DFT results

| formula | space group | case | theory | remark | result |
|---|---|---|---|---|---|
| Cr3C | Pnma | - | r2SCAN meta-GGA | - | C44 127 GPa; C55 195 GPa; C66 198 GPa |
| tetragonal Ti2NbBi | P4/mmm, no. 123 | - | r2SCAN meta-GGA | - | absolute value of eQV_zz/h at the niobium nucleus 89.9 MHz; highest Nb NQR frequency 15.0 MHz; bismuth electric field gradient (Vzz) -13.7 ×10²¹ V/m²; quadrupole asymmetry parameter for bismuth 0.00; absolute value of eQV_zz/h at the bismuth nucleus 140 MHz; highest Bi NQR frequency 23.4 MHz |
| monoclinic Mn3NbO8 | Cc, no. 9 | - | r2SCAN+U | - | electron effective mass for density of states calculations 9.2 mₑ; electron effective density of states (Nc) at room temperature 7e+20 cm⁻³; gap to the next-higher conduction band in the same spin channel 0.01 eV; hole effective mass 8.3 mₑ; effective hole mass for density of states calculations 7.1 mₑ; Nv at room temperature 4.7e+20 cm⁻³ |
| rhombohedral BiMg2GaO6 | R3, no. 146 | - | r2SCAN meta-GGA | - | electron effective mass in the ab plane 0.40 mₑ; electron effective mass me* along the c direction 0.38 mₑ |
| rhombohedral PtWS4 | R-3m, no. 166 | on the lattice of PtWSe4 | r2SCAN+rVV10 | - | mean nearest-neighbour (NN) spacing 2.433 angstrom; average distance from the S site to its 3 nearest neighbors 2.433 angstrom |
| ThCr2B6 | Immm | - | r2SCAN + spin-orbit coupling | The undoped crystal's own electrons and holes change the coefficient by 10 μV/K or more up to 10²¹ per cm³ at 300 K, up to 10²¹ at 600 K and up to 10²¹ at 900 K, and the second set's often at heavier doping and lower temperature too. Those values hang on the overlap, and on giving electrons and holes the same relaxation time. r2SCAN can close a real gap | Seebeck coefficient along a at zero doping and T = 300 K 21 uV/K; Seebeck coefficient along a at zero doping and T = 600 K 26 uV/K; Seebeck coefficient along a at zero doping and T = 900 K 26 uV/K; Seebeck coefficient along b at zero doping and T = 300 K 16 uV/K; Seebeck coefficient along b at zero doping and T = 600 K 28 uV/K; Seebeck coefficient along b at zero doping and T = 900 K 35 uV/K |
| orthorhombic RhOF | Pmmn, no. 59 | at 600 K | r2SCAN+rVV10 | - | lattice thermal conductivity along the a axis within a single 100 nm grain 37 W/(m·K); lattice contribution to the thermal conductivity along b within one grain of size 100 nm 15 W/(m·K); intragrain lattice thermal conductivity along c for a grain size of 100 nm 1.9 W/(m·K) |
| rhombohedral La3Ag2Zn7 | R-3m, no. 166 | - | r2SCAN meta-GGA | - | occupation n_3d per Zn atom 10; barycentre of the filled part of the Zn 3d band referenced to the Fermi energy -7.31 eV |
| ZrNiSi | Pnma | holes | r2SCAN + spin-orbit coupling | The undoped crystal's own electrons and holes change the coefficient by 10 μV/K or more up to 10²¹ per cm³ at 300 K, up to 10²¹ at 600 K and up to 10²¹ at 900 K, and the second set's often at heavier doping and lower temperature too. Those values, of which some even have their sign reversed, hang on the overlap, and on giving electrons and holes the same relaxation time. HSE06 gives these bands no gap | peak thermoelectric power factor per relaxation time at room temperature 2.9 ×10¹⁰ W/(m K² s); peak thermoelectric power factor per relaxation time at 600 K 0.82 ×10¹⁰ W/(m K² s) |
| orthorhombic Rb2MnCrS4 | Fddd, no. 70 | - | r2SCAN+rVV10 | - | NN Cr–S separation 2.18 angstrom; NN Mn–S separation 2.36 angstrom; NN Rb–S separation 3.40 angstrom |
| orthorhombic Pd3Cu | Imm2, no. 44 | - | r2SCAN meta-GGA | - | (ρλ)_max (worst transport axis) 10.2 ×10⁻¹⁶ Ω m²; spin polarisation of the current 11 % |
| triclinic Mg3Fe3(PO4)4 | P1, no. 1 | - | r2SCAN+U | - | C11 209 GPa; C12 69.0 GPa; C13 68.5 GPa; C22 105 GPa; C23 33.6 GPa; C33 121 GPa |